Calculated properties

formula & space group & method & remark & atomic volume [Å³ per atom] \\
\hline
AuAl & Pnma & vdW-DF-C09 & doubtful: it relaxed to a cell whose proportions differ from the given one's by over 8% & 17.2 \\
TiTa$_3$C$_2$P$_2$ & P3m1, trigonal & MACE-MPA-0 (machine-learned potential) & - & 13.1 \\